Computed values

[r2SCAN] tongbaite (Cr3C2): mean on site force constant (Cr) = 257 N/m, mean on site force constant (C) = 213 N/m